First-principles data

At the PBEsol level, GaAlSb2 (Pmm2) shows a formation energy of -0.12 eV/atom.